| Crystal | Symmetry | System | experimental value | Theory | Remark | Result |
|---|---|---|---|---|---|---|
| Zr3HfSTe7 | P3m1, #156 | at 6 GPa | - | r2SCAN+D3(BJ) | - | (V − V0)/V0 -13.42 % |
| Al2Au4CuSr | R-3m, #166 | - | - | r2SCAN | - | per-atom electron population of the occupied Cu(3d) states 9.8; normalized first moment of the occupied Cu 3d projected density of states about EF -2.74 eV; per-atom electron population of the occupied Au(5d) states 9.7; normalized first moment of the occupied Au 5d projected density of states about EF -5.20 eV; per-atom electron population of the occupied Al(3p) states 2.6; normalized first moment of the occupied Al 3p projected density of states about EF -3.74 eV |
| NiCo4 | Immm, #71 | +2% biaxial strain in the (100) plane | - | vdW-DF-cx | - | density of electronic states g(E) within roughly 0.2 eV on either side of the Fermi level 1.126 states/eV per atom; spin polarization near EF -72.20 %; maximum atom-resolved spin moment 1.617 Bohr magnetons |
| Pd9Cu3Rb8S16 | P2/m, #10 | - | - | HSE06 | - | theoretical bandgap 1.40 eV |
| CaAs2P | P-1 | (1-10) surface | - | r2SCAN+rVV10 | - | vacuum work function 4.95 eV |
| WNa3O3F3 | R3, #146 | - | - | r2SCAN+D3(BJ)-ATM | - | volume per atom 13.0 Å3/atom |
| Al3Cu2NiEr3 | P-62m, #189 | - | - | r2SCAN | - | average formation energy E_f for a vacancy set 1.70 eV |
| Pb2Rb2TeO6 | C2/m, #12 | - | - | r2SCAN | - | electron effective mass 0.70 m_0 |
| C3H4N2O2 | C2/c, #15 | - | - | r2SCAN+rVV10 | - | theoretical bandgap 4.44 eV |
| GaRhVTi | F-43m, #216 | Ag substitutional on Rh (Ag_Rh), 1 in 8 | - | PBEsol+DMFT | - | largest lasting magnetic moment of any d shell in the paramagnetic regime 2.535 Bohr magnetons; max. d-shell μ_inst 2.901 Bohr magnetons |
| NaCl-type CdS | - | - | CdS (P63mc): formation enthalpy -161.9 kJ/mol (single crystal, 298 K) | r2SCAN | - | formation energy -0.73 eV per atom |
| AlCd2AgO4 | I-42m, #121 | missing Al atom (v_Al) | - | r2SCAN with HSE06 band edges | - | number of unpaired spins in charge state +2 1; number of unpaired spins in charge state +1 2; number of unpaired spins in charge state 0 1 |
| InMgAsSe | P3m1, #156 | - | - | HSE06 | - | net spin moment 0.00 μB per atom |
| PtNi12Co3 | P4/mmm, #123 | - | - | r2SCAN | - | net spin moment 0.95 μB per atom |
| Sn2Rh4La3 | C2/m, #12 | - | - | r2SCAN | - | reflectivity at 450 nm 51 %; reflectivity at 550 nm 50 %; reflectivity at 633 nm 49 %; reflectivity at 650 nm 49 % |
| Ru5MnSc2Si2 | P4/mbm, #127 | - | - | r2SCAN | - | D(EF) 0.63 per eV per atom |
| Nb2Ba5O10 | Cmc2_1, #36 | - | - | r2SCAN+U, at the ground state's structure | - | estimated energy separation from the Ce³⁺ 5d state to the conduction band minimum 0.23 eV |
| Ni4MgSb | C2/m | on the lattice of Ni4ZnSb | - | r2SCAN | - | density of electronic states g(E) within roughly 0.2 eV on either side of the Fermi level 0.610 states/eV per atom |
| Mg2Na14Te9 | P-3, #147 | Ca substitutional on Na (Ca_Na), site 6g at 0.02 0.35 0.09 | - | r2SCAN+rVV10 with HSE06 band edges | - | transition level ε(+1/0) measured from the VBM 2.95 eV; transition level ε(+1/0) measured down from the CBM 0.08 eV |
| Hf3Ti | Imm2 | - | - | r2SCAN | - | bare Drude plasma energy 3.94 eV; lowest bulk plasmon energy 17.42 eV; solar energy absorption of an opaque layer 42 %; visible light transmittance of a 10 nm film 17 %; width of the hyperbolic region 0.00 eV; average interband ε₂ between 800 and 2500 nm 34 |
| InNa3I2Cl4 | P-1, #2 | +1% biaxial strain in the (001) plane | - | HSE06 | - | theoretical direct band gap 3.134 eV; strain energy per atom 0.490 meV per atom; ⟨σ∥⟩ (tension positive) 0.257 GPa |
| Al5CoRh2W2 | P-1, #2 | P-1 order | - | HSE06 | - | theoretical bandgap 0.00 eV |
| MgSr5 | R32, #155 | (10-10) surface, 4.0 Å film | - | PBEsol | - | density of electronic states g(E) within roughly 0.2 eV on either side of the Fermi level 1.378 states/eV per atom |
| MnO2 | R-3m | - | - | r2SCAN with spin–orbit coupling | - | orbital moment of O for c-axis magnetisation 0.002 Bohr magnetons; orbital moment μL of O for spins parallel to the a axis 0.002 Bohr magnetons |
| gadolinite (FeBe2Y2Si2O10) | - | at 300 K | - | r2SCAN+U | - | phonon thermal conductivity 6.2 W/(m·K); lattice contribution to thermal conductivity in the isotopically pure limit 6.2 W/(m·K); polycrystalline lattice thermal conductivity (100 nm grain size) 4.3 W/(m·K); thermal diffusivity α (lattice only) 2.4 mm²/s; constant-volume heat capacity 2.61 MJ/(m³ K); heat-capacity-weighted anharmonic phonon linewidth as a percentage of frequency 1.5 |
| DyRbS2 | R-3m, #166 | Rb antisite on the Dy site (Rb_Dy), in the growth that favours it most | - | r2SCAN+rVV10 with HSE06 band edges | further charges may be stable | formation energy ΔEf with the Fermi level at the center of the bandgap 1.34 eV |
| K4BeP2 | R-3m | P vacancy, in the growth that favours it most | - | r2SCAN+rVV10 with HSE06 band edges | further charges may be stable | formation energy in the +2 charge state with the Fermi level at the valence band maximum 0.57 eV; formation energy in the +1 charge state with the Fermi level at the valence band maximum 0.14 eV |
| rhombohedral AlLaO3 | R-3c, #167 | temperature: 300, grain: 20, mass of: Al, mass: 58.9 | - | Boltzmann equation in PET-MAD, on a structure that the potential relaxed and DFT didn't, with Al's mass set to 58.9 | - | MLIP-BTE ⟨κl⟩ at 300 K with one element assigned a different mass 9.35 W/(m·K); maximum directional κ_lat at T = 300 K from the phonon BTE with an ML potential and an artificial mass for one element 10.35 W/(m·K); smallest eigenvalue of κ_lat (MLIP, phonon BTE, T = 300 K, one element's mass altered) 8.86 W/(m·K); κ_lat anisotropy (max/min) at 300 K from the phonon BTE using an ML potential, with mass substitution on one element 1.17; average isotopically pure lattice thermal conductivity at 300 K (BTE, machine-learning potential, atomic mass of one element changed) 9.36 W/(m·K); phonon ⟨Γ/ω⟩ at 300 K (MLIP, BTE, modified mass for one element) 2.03 % |
| SbAsS3 | P21/c | - | - | r2SCAN | - | formation energy -0.22 eV per atom |
| AlAg12Mg3 | P4/mmm, #123 | neutral Al antisite on the Mg site (Al_Mg) (site 2 of 2), 32-atom cell, from the pure elements | - | PBEsol | - | energy of formation 0.35 eV |
| AlSrSiN3 | P2_1, #4 | - | - | r2SCAN+rVV10 | - | flatness of the minimum-surface-energy crystal shape 1.525; largest {hkl} Wulff area fraction 27 %; mean specific surface energy of the Wulff polyhedron 1.93 J/m² |
| ScBiO4 | P2/c, #13 | electron transport | - | r2SCAN with spin–orbit coupling | - | S (900 K, doping 1e+18 cm⁻³) -590 μV K⁻¹; S (900 K, doping 1e+19 cm⁻³) -395 μV K⁻¹; S (900 K, doping 1e+20 cm⁻³) -220 μV K⁻¹; S (900 K, doping 1e+21 cm⁻³) -99 μV K⁻¹ |